DFT results

Formula & Symmetry & Method & Remark & Net moment per formula unit [μB] \\
\hline
Pt4Br7F9 & P1 & r²SCAN+rVV10 & - & 0.00 \\
MgTi4O8 & F-43m & r²SCAN+U & - & 0.00 \\
Mn2C & I4/mcm & DFT (LDA) & another spin order may be lower & 0.82 \\
Ru2Se3S & R-3 & r²SCAN+rVV10 & - & 0.00 \\
CuAuTe & Cmcm & r²SCAN+rVV10 & - & 0.00 \\
LiGaP2S6 & P312 & r²SCAN+rVV10 & - & 0.00 \\
NiSi3P4 & Fmm2 & DFT (PBE) & - & 0.00 \\
BiWO4 & P-1 & r²SCAN+U & - & 0.00 \\